Q: What does DFT (r2SCAN) give for CaRe2N4 (space group #58)?
A: The volume is 11.9 Å³ per atom.